First-principles data

At the HSE06 level, a (100)-oriented surface of yttrium bismuth selenide Y5Bi4Se [I4/m] (4.8-Å-thick slab) (remark: doubtful: it includes the strain energy of another functional's geometry) shows a surface formation energy of 0.78 J m-2.

At the r2SCAN level, a (100)-oriented surface of Ag2CuSO3F4 [P1] (remark: may be polar) shows a surface formation energy of 0.30 J m-2.

According to r2SCAN, a (101)-oriented surface of YAg2Zn2GaTe2O12 [I41/acd] has a surface formation energy of 1.12 J m-2.

At the r²SCAN+rVV10 level, a (101)-oriented surface of stannite Cu2HgSiTe4 [I-42m] (outermost layer a half layer of Hg, subsurface Te) shows a surface formation energy of 0.51 J m-2.

At the r2SCAN level, a (21-31)-oriented surface of SrZn5 intermetallic [P6/mmm] shows a surface formation energy of 0.95 J m-2.

According to r2SCAN, a (10-11)-oriented surface of AlB2-type U2Ti has a surface formation energy of 2.02 J m-2.

According to r²SCAN+rVV10, a (01-15)-oriented surface of Sb8Te3 [R-3m] has a surface formation energy of 0.48 J m-2.

At the r2SCAN level, the (110) surface of ScNi2In [Fm-3m] (ending in ScNi2In over ScNi2In) shows a surface formation energy of 1.44 J m-2.